Computed values

| crystal | space group | functional | remark | result |
|---|---|---|---|---|
| Hg3MgZn3Se7 | P1 | PET-OMat-S (machine-learned potential) | - | unit-cell volume 377.2 Å³; number of formula units Z 1 |
| tetragonal Y$_{5}$GaAl$_{4}$ | P4/mmm | DFT (PBEsol) | - | cell volume V 224.9 Å³; number of formula units Z 1 |
| trigonal NiAuIn | P3m1 | SevenNet-0 (machine-learned potential) | - | cell volume (6 atoms) 100.3 Å³; volume per atom 16.72 Å³ |
| orthorhombic Be$_{3}$Sb$_{2}$P$_{4}$ | P222$_{1}$ | r²SCAN+rVV10 | - | unit cell volume 1408 Å³; number of atoms in the cell 72 |
| Cu3GaO6 | R3 | r²SCAN+rVV10 | - | unit cell volume (hexagonal axes) 282.0 Å³; number of formula units Z 3 |
| rhombohedral CePaC$_{2}$ | R-3m | HSE06 hybrid DFT | - | cell volume (hexagonal axes) 212.4 Å³; number of atoms in the cell 12 |
| triclinic Sr$_{7}$GdMn$_{8}$Se$_{8}$O$_{48}$ | P1 | r²SCAN+U | - | cell volume 905.0 Å³; number of formula units Z 1 |
| cubic Al$_{4}$SbP$_{3}$ | P-43m | DFT (PBEsol) | - | conventional cell volume 179.6 Å³; number of formula units Z 1 |
| trigonal YLu$_{2}$F$_{9}$ | P-3m1 | DFT (PBEsol) | doubtful | cell volume 167.3 Å³; number of formula units Z 1 |
| tetragonal La$_{2}$Y$_{2}$In$_{2}$O | I4/mmm | SevenNet-l3i5 (machine-learned potential) | - | volume of the conventional unit cell 383.9 Å³; number of formula units Z 2 |
| Hg6TeSSe4 | Cm | Stillinger-Weber (force field) | - | volume of the unit cell (Z = 2) 682.9 Å³ |
| tetragonal MoPt$_{2}$Au | P4/mmm | SevenNet-l3i5 (machine-learned potential) | - | volume of the conventional unit cell 64.95 Å³; number of atoms in the cell 4 |
| orthorhombic SnCl$_{3}$Br | Pmn2$_{1}$ | rev-vdW-DF2 | - | unit cell volume (Z = 2) 324.6 Å³; volume per atom 32.46 Å³ |
| orthorhombic BaZnOS (barium zinc oxysulfide) | Cmcm | HSE06 hybrid DFT | - | volume of the unit cell 313.4 Å³; number of atoms in the cell 16 |
| rhombohedral RbZn$_{2}$BO$_{3}$F$_{2}$ | R32 | DFT (PBE) | doubtful: it relaxed to a cell whose proportions differ from the given one's by over 8% | cell volume V (hexagonal axes) 482.3 Å³; number of atoms in the cell 27 |
| monoclinic Sc$_{3}$In$_{3}$Ga$_{2}$N$_{8}$ | P2/m | r²SCAN+D3(BJ) | - | volume of the conventional unit cell 180.2 Å³; number of formula units Z 1 |
| rhombohedral BaSn$_{3}$O$_{4}$ | R-3m | r2SCAN meta-GGA | - | cell volume V (hexagonal axes, 48 atoms) 1111 Å³ |
| monoclinic Fe$_{4}$(PO$_{4}$)$_{3}$(OH)$_{3}$ | C2/c | r²SCAN+U | - | volume of the conventional unit cell 1062 Å³; number of atoms in the cell 100 |
| trigonal MgBe$_{7}$S$_{5}$Se$_{3}$ | P3m1 | r²SCAN+rVV10 | - | volume of the unit cell (16 atoms) 261.4 Å³ |
| tetragonal ZnTl$_{2}$Se$_{4}$ | I-4 | r2SCAN meta-GGA | - | unit-cell volume 397.5 Å³; number of formula units Z 2 |
| hexagonal Y$_{2}$CuAl$_{3}$ | P6$_{3}$/mmc | r2SCAN meta-GGA | - | unit-cell volume (12 atoms) 230.6 Å³; volume per atom 19.22 Å³ |
| calcite-type aluminum orthoborate | R-3c | r²SCANh | - | unit cell volume (hexagonal axes, Z = 6) 235.5 Å³ |
| orthorhombic Re$_{3}$Ga | Cmcm | r2SCAN meta-GGA | - | conventional cell volume 237.1 Å³; number of formula units Z 4 |
| rhombohedral Ba$_{2}$Pd$_{6}$GaAs | R-3m | MACE-MPA-0 (machine-learned potential) | - | volume of the unit cell (hexagonal axes, Z = 3) 680.4 Å³; volume per atom 22.68 Å³ |